Calculations on a Be vacancy in orthorhombic Cd2BeO3 (Cmc2_1) with DFT-HSE06 yield a transition level ε(2+/0) measured from the VBM of 0.83 eV, a transition level ε(2+/0) measured down from the CBM of 1.32 eV, a transition level ε(0/2-) measured from the VBM of 1.67 eV and a transition level ε(0/2-) measured down from the CBM of 0.48 eV. Calculations on Cd substituting for Cs in β-Cs2SO4 (4c position, (x, y, z) = (0.33, 0.25, 0.91)) with DFT-HSE06 yield a transition level ε(1+/1-) measured from the VBM of 3.40 eV and a transition level ε(1+/1-) measured down from the CBM of 3.62 eV. With DFT-r2SCAN, we obtain for Zr substituting for Ti in amorphous TiO2 (mean across sites) (remark: the same calculation in HSE06 failed its lab check; a learned potential made the glass) a transition level ε(1+/0) measured from the VBM of 0.29 eV and a transition level ε(0/1-) measured from the VBM of 2.91 eV. With DD-RSH-CAM, we obtain for As substituting for Te in orthorhombic Cs2Te3 (Cmc2_1) (position 4a, x/a = 0, y/b = 0.28, z/c = 0.65) a transition level ε(1+/0) measured from the VBM of 0.17 eV and a transition level ε(1+/0) measured down from the CBM of 1.24 eV.